First-principles data

## Rb2GeClBr3 in Immm, No. 71
DFT-PBEsol results
cell volume V (Z = 2): 474.4 Å³